CuClF2 (space group P-1)
functional: r2SCAN+rVV10
electron effective mass: 15.00 m_0